Q: What does r²SCAN+rVV10 give for Zr2O (space group P312)?
A: The modulus of rigidity (G) is 86 GPa and the Young's modulus is 220 GPa.

Task: estimate the r2SCAN result for Fe<sub>4</sub>Ni<sub>3</sub> (space group P6/mmm, No. 191).
Answer: modulus of rigidity (G) 106 GPa, Young's modulus 267 GPa, Poisson coefficient 0.26, density 8.19 g cm⁻³, hydrostatic bulk modulus 187 GPa and universal elastic anisotropy index 0.59

Q: What does r2SCAN give for Cu<sub>5</sub>PSn (space group P4/mmm, No. 123)?
A: The modulus of rigidity (G) is 45.2 GPa, the Young's modulus is 121 GPa, the Poisson coefficient is 0.34, the density is 8.02 g cm⁻³, the hydrostatic bulk modulus is 127 GPa and the universal elastic anisotropy index is 0.19.

Task: estimate the r2SCAN result for Ga<sub>4</sub>Ge<sub>2</sub>La<sub>3</sub> (space group C2/m, No. 12).
Answer: modulus of rigidity (G) 56.1 GPa, Young's modulus 133 GPa, Poisson coefficient 0.19, density 6.59 g cm⁻³, hydrostatic bulk modulus 68.7 GPa and universal elastic anisotropy index 0.56

Q: What does r²SCAN+rVV10 give for As<sub>2</sub>InNaRb<sub>2</sub> (space group Ibam, No. 72)?
A: The modulus of rigidity (G) is 13 GPa and the Young's modulus is 34 GPa.